Calculated properties

Task: estimate the r2SCAN with spin–orbit coupling result for holes in O6 Sc1 Y3 (No. 36).
Answer: maximum power factor divided by relaxation time at 300 K 11 ×10¹⁰ W/(m K² s), maximum power factor divided by relaxation time at 600 K 18 ×10¹⁰ W/(m K² s) and maximum power factor divided by relaxation time at 900 K 24 ×10¹⁰ W/(m K² s)

Task: estimate the GGA-PBEsol result for SrMgAu2Sn2 (P-3m1) (remark: without LO-TO splitting).
Answer: ω_max(Γ) 195 cm^-1

Q: What does r²SCAN give for the Ag16 Ba2 Li1(112̄0) surface (No. 160)?
A: The surface energy σ is 0.79 J m-2.

Q: What does AK13 give for Ba3MoO6 (C2/m) (-0.75% biaxial strain in the (001) plane)?
A: The one-third of the trace of the high-frequency dielectric tensor is 4.274 and the directionally averaged long-wavelength refractive index is 2.067.

Task: estimate the r2SCAN+rVV10 with HSE06 band edges result for the rhombohedral BaTiO₃ (112̄0)/tetragonal AlInAs₂ (100) [zincblende (110)] heterojunction.
Answer: barrier height for holes going from the film to the substrate -3.94 eV and barrier height for electrons going from the substrate to the film -1.67 eV

Task: estimate the r2SCAN with HSE06 band edges result for Ga on the Cu site (GaCu) in As1 Cu1 Ga2 S2 (No. 119).
Answer: charge-state transition level (+/2+) referenced to the VBM 1.10 eV, charge-state transition level (+/2+) under the CBM 0.06 eV, charge-state transition level (0/+) referenced to the VBM 1.15 eV and charge-state transition level (0/+) under the CBM 0.02 eV

Q: What does r²SCAN give for Er3 Ga1 Ni1 S7 (No. 173)?
A: The atomic volume is 19.9 Å3/atom.

Q: What does r²SCAN give for Na3Mn2US6 (C2/m)?
A: The closest Mn–S contact distance is 2.62 Å, the closest U–S contact distance is 2.63 Å and the closest Na–S contact distance is 2.85 Å.

Q: What does r²SCAN give for Ru3Rh (I4/mmm)?
A: The atomic volume is 13.6 Å3/atom.

Q: What does r2SCAN shifted to the HSE06 gap give for Br1 Ca6 H2 N3 (No. 164)?
A: The n_o(589 nm) is 2.23 and the RI at 589 nm (along c) is 2.31.

Q: What does r²SCAN give for Nb1 Pd3 Ti4 (No. 123)?
A: The average Ti Bader charge is 1.20 e, the average Nb Bader charge is -0.61 e and the average Pd Bader charge is -1.40 e.

Q: What does r²SCAN give for Pd6 V1 Zn1 (No. 123)?
A: The d ln M/d ln V is 3.36 and the modulus of hydrostatic compression is 179 GPa.

Q: What does r2SCAN with HSE06 band edges give for a P interstitial (Pᵢ) in polar orthorhombic hafnia (No. 29) (in the growth regime where the defect forms most readily)?
A: The defect formation enthalpy with the Fermi energy at midgap is 4.88 eV.

Task: estimate the HSE06 with spin–orbit coupling result for Nb1 Pd2 Sn2 Y1 (No. 31).
Answer: Seebeck coefficient S (undoped, DOS scattering, 300 K) -247 uV/K, Seebeck coefficient S (undoped, DOS scattering, 600 K) -208 uV/K and Seebeck coefficient S (undoped, DOS scattering, 900 K) -185 uV/K

Task: estimate the PET-OMAD-S (machine-learned potential) result for Mo1 N4 Ti2 Zr1 (No. 187).
Answer: lowest q = 0 optical phonon frequency ν_opt (minus sign if imaginary) 114.0 cm^-1

Q: What does r²SCAN give for Fe1 Mn1 Si1 (No. 62)?
A: The calculated bandgap energy is 0.00 eV.

Q: What does r2SCAN+U give for Ba2MnPdO6 (R-3m)?
A: The magnetic moment is 0.00 Bohr magnetons per atom.

Q: What does HSE06+D3(BJ) give for As1 Cu2 S8 Sb1 (No. 5)?
A: The atomic volume is 23.5 Å3/atom.

Task: estimate the r2SCAN+U result for Ca1 Co2 Cu4 O14 Sr4 Y1 (No. 12).
Answer: closest Co–O contact distance 1.78 Å, closest Cu–O contact distance 1.91 Å, closest Y–O contact distance 2.39 Å, closest Sr–O contact distance 2.42 Å and closest Ca–O contact distance 2.45 Å

Q: What does HSE give for Cs2 O12 Re1 U3 (No. 166)?
A: The magnitude of the largest U magnetic moment within atomic spheres is 0.89 μB.

Task: estimate the r2SCAN shifted to the HSE06 gap result for Hf1 Mg1 N2 (No. 62).
Answer: calculated optical absorption onset relative to E_g 0.55 eV, direct absorption onset at α = 10 μm⁻¹ 3.78 eV, α_dir(589 nm) 0.00 per μm and ideal solar conversion efficiency of a 0.5 micron thick PV cell without phonon-assisted absorption 3.6 %

Task: estimate the r²SCAN result for BaLa2MgO5 (I4/mcm).
Answer: modulus of rigidity (G) 62 GPa and Young's modulus E 157 GPa

Task: estimate the r²SCAN result for Ba1 Pd4 Si2 (No. 136).
Answer: interband contribution to ε_2 at 3 eV 8.6 and interband contribution to ε_2 at 5 eV 6.0

Task: estimate the r2SCAN with the gap of HSE06, with independent particles result for LiBaInS3 (Cmcm).
Answer: film extinction coefficient at 193 nm 2.01 and film refractive index at 193 nm 2.73

Q: What does PBEsol+DMFT at 600 K with no U on the anions give for Mn1 O6 Pt1 Te1 (No. 163)?
A: The DMFT absorption onset (α = 5 μm⁻¹) in the insulating state is 2.3 eV, the DMFT absorption coefficient at 633 nm is 0.7 per μm, the DMFT-calculated reflectivity R at λ = 633 nm is 23 %, the energy gap of the paramagnetic state in the DFT+DMFT calculation of optical properties is 1.9 eV and the α_sol (200 nm film, DMFT) is 28.5 %.

Q: What does r2SCAN+U give for Mn4 O9 Ta2 (No. 165)?
A: The electron effective mass m* is 1.20 m0.

Task: estimate the r2SCAN+U result for Cu2 Ni1 O2 (No. 15) (remark: without scattering by spins).
Answer: lattice thermal conductivity along the a axis at 300 K from the Boltzmann transport equation with r2SCAN+U 4.52 W/mK, lattice thermal conductivity along the b axis at 300 K (BTE, r2SCAN+U) 3.17 W/mK, c-axis lattice thermal conductivity at 300 K from the Boltzmann transport equation with r2SCAN+U 6.73 W/mK, lattice thermal conductivity along the most conductive direction at 300 K (BTE, r2SCAN+U) 8.69 W/mK and average lattice thermal conductivity of the isotopically pure crystal at 300 K (BTE, r2SCAN+U) 5.53 W/mK

Q: What does r²SCAN give for the (010) surface of BaLaF5 (C2/c)?
A: The E_vac − E_VBM is 7.42 eV.

Q: What does AM05 give for Ba3 S1 Se3 Sr3 Te2 (No. 8) (remark: doubtful: it includes the strain energy of another functional's geometry)?
A: The ΔH_f is -1.91 eV atom⁻¹.

Q: What does r²SCAN give for Mn1 Pd12 Y3 (No. 123)?
A: The closest Mn–Pd contact distance is 2.74 Å, the shortest Pd–Pd distance is 2.74 Å and the closest Y–Pd contact distance is 2.88 Å.

Task: estimate the r²SCAN result for B8 barium oxide.
Answer: electron effective mass m* 0.56 m0
Experiment gives BaO (phase not stated) an electron mass of 0.59 m_e (600 K, Hall mobility).

Q: What does r²SCAN give for TlBiSe2 (Fd-3m)?
A: The calculated min. direct gap is 0.34 eV.